Simulation summary

Compound & Functional & Remark & Kubo-Greenwood resistivity at 300 K [micro-ohm cm] \\
\hline
non-crystalline W$_{0.35}$Ni$_{0.25}$B$_{0.15}$P$_{0.25}$ & r2SCAN & a learned potential made the glass & 220 \\
a-W$_{0.58}$Ta$_{0.37}$Y$_{0.05}$ & r2SCAN & a learned potential made the glass; some cells are partly ordered & 148 \\
amorphous Mo62B38 & r2SCAN & a learned potential made the glass & 150 \\
amorphous Ti55La27Nb18 & r2SCAN & a learned potential made the glass; the alloy has partly unmixed & 152 \\
a-Cu$_{0.58}$Mo$_{0.42}$ & r2SCAN & a learned potential made the glass; the alloy has partly unmixed; some cells are partly ordered & 122 \\